rhombohedral Ti2FeIrSb2 (R3m) was studied in r2SCAN (remark: the magnetic order is undecided), where its net magnetic moment per f.u. equals 0.97 μB.
Nb3Fe (P4/mmm) was studied in r2SCAN (remark: another spin order may be lower), where its net magnetic moment per f.u. equals 1.20 μB.
trigonal PaTe2 (P-3m1) was studied in r²SCAN+rVV10 (remark: the magnetic order is undecided), where its net magnetic moment per f.u. equals 0.00 μB.
Within r2SCAN, monoclinic Ta3Be2B4 (C2/m) is found to have a net magnetic moment per f.u. of 0.00 μB.
trigonal CaMg2N2 (P-3m1) was studied in r2SCAN, where its net magnetic moment per f.u. equals 0.00 μB.
orthorhombic Rb2HfO3 (Cmc21) was studied in r²SCAN+rVV10, where its net magnetic moment per f.u. equals 0.00 μB.
Within r²SCAN+U, monoclinic CuNi(SO4)2 (P21/c) is found to have a net magnetic moment per f.u. of 0.00 μB.
tetragonal CrCo12Sn3 (P4/mmm) was studied in r2SCAN (remark: another spin order may be lower), where its net magnetic moment per f.u. equals 18.74 μB.
monoclinic TiCrV2O8 (C2/m) was studied in PBE (remark: another spin order may be lower), where its net magnetic moment per f.u. equals 3.78 μB.
triclinic Cs11InNb4Te4S12 (P1) was studied in r²SCAN+rVV10, where its net magnetic moment per f.u. equals 0.00 μB.
ScNb4C4 (I4/m) was studied in r2SCAN, where its net magnetic moment per f.u. equals 0.00 μB.
Within LDA+U, Pb3NiN2O (P4/mmm) (remark: another spin order may be lower) is found to have a net magnetic moment per f.u. of 1.80 μB.
Rb3Y2ScSe3S3 (Cm) was studied in r2SCAN, where its net magnetic moment per f.u. equals 0.00 μB.
Within r2SCAN, Ca2NiGe2 (C2/m) is found to have a net magnetic moment per f.u. of 0.00 μB.
orthorhombic FeI2 (Pnnm) was studied in r²SCAN+U, where its net magnetic moment per f.u. equals 0.00 μB.
zinc-blende InSb (F-43m) was studied in r²SCAN+rVV10, where its net magnetic moment per f.u. equals 0.00 μB.
Within r2SCAN, PdGaAl (Pnma) is found to have a net magnetic moment per f.u. of 0.00 μB.
MnSn2 (I4/mcm) was studied in LDA (remark: other calculations of this phase find no net moment), where its net magnetic moment per f.u. equals 2.35 μB.
Within PBEsol, orthorhombic CoSi (Pnma) is found to have a net magnetic moment per f.u. of 0.21 μB.
Within r2SCAN, orthorhombic CuCo (Pmma) (remark: another spin order may be lower) is found to have a net magnetic moment per f.u. of 1.88 μB.
Within SCAN, orthorhombic CoNiB (Fmmm) (remark: other calculations of this phase find no net moment) is found to have a net magnetic moment per f.u. of 1.46 μB.
Within LDA+U, monoclinic NiWO4 (P2/c) (remark: not the ground state) is found to have a net magnetic moment per f.u. of 2.00 μB.
Within r2SCAN, Lu2ZnO2I4 (P-4m2) is found to have a net magnetic moment per f.u. of 0.00 μB.
Within rev-vdW-DF2, rhombohedral Sb4MnSe8 (R-3m) (remark: another spin order may be lower) is found to have a net magnetic moment per f.u. of 3.83 μB.
Within r²SCAN+rVV10, Rb2In6As4Se (Fmm2) is found to have a net magnetic moment per f.u. of 0.00 μB.
Within PBEsol, tetragonal Ta2Pt9Ni (P4/mmm) (remark: other calculations of this phase find no net moment) is found to have a net magnetic moment per f.u. of 0.75 μB.
trigonal KV2HO2 (P-3m1) was studied in r2SCAN, where its net magnetic moment per f.u. equals 0.00 μB.
Within r²SCAN+rVV10, rhombohedral Y2ZnGaSiAsO2 (R3m) is found to have a net magnetic moment per f.u. of 0.00 μB.
trigonal CsLaTe2I (P-3m1) was studied in r²SCAN+rVV10, where its net magnetic moment per f.u. equals 0.00 μB.
orthorhombic Rh2PbGe (Pmmn) was studied in r2SCAN, where its net magnetic moment per f.u. equals 0.00 μB.
Within r²SCAN+rVV10, tetragonal YAcSb2Te2 (P4mm) is found to have a net magnetic moment per f.u. of 0.00 μB.
Within r2SCAN, monoclinic Ba7Au4P (Cm) is found to have a net magnetic moment per f.u. of 0.00 μB.